{"compound": "La3Mg2Pd3", "space_group": "P63/mcm", "method": "DFT-r2SCAN", "permittivity at 633 nm (ε1)": -4.3, "permittivity at 633 nm (ε2)": 16}
{"compound": "β-Si3N4", "system": "B_Si-Si_N associate", "method": "DFT-HSE06", "remark": "B_Si–Si_N(0) can rearrange into a lower defect; B_Si–Si_N can rearrange into a lower defect", "metastable transition level above valence band (0/-1) [eV]": 4.26, "metastable transition level below conduction band (0/-1) [eV]": 1.51}
{"compound": "Ca3Mn2AmO8", "space_group": "P4mm", "method": "r²SCAN+U", "site moments (Am) [μB]": 5.30}
{"compound": "La2RhTe", "space_group": "P21/m", "method": "r²SCAN+rVV10", "mean interband ε2 from 800 to 2500 nm": 9.5}
{"compound": "AgRhSe2", "space_group": "R-3m", "system": "electron transport", "method": "HSE06 + spin-orbit coupling", "Seebeck coefficient at 600 K (doping 1e+18 per cm³) [μV/K]": -569, "Seebeck coefficient at 600 K (doping 1e+19 per cm³) [μV/K]": -375, "Seebeck coefficient at 600 K (doping 1e+20 per cm³) [μV/K]": -188, "Seebeck coefficient at 600 K (doping 1e+21 per cm³) [μV/K]": -63}
{"compound": "HoTaN2", "space_group": "Pnma", "method": "DFT-r2SCAN", "remark": "+1.06 eV and +0.46 eV on other faces", "adsorption energy of H less that of N by r2SCAN [eV]": 0.625}
{"compound": "Sr3Co2NbO9", "space_group": "C2", "method": "r²SCAN+U and HSE06", "electronic permittivity": 8.26, "ionic permittivity": 52.8, "refractive index": 2.87, "birefringence": 1.149, "reflectance below the gap": 0.234, "electronic polarisability [Å³ per formula unit]": 30.7}
{"compound": "Y4AsTe2Se", "space_group": "P2/m", "method": "r²SCAN+rVV10", "volume [Å³ per atom]": 26.5}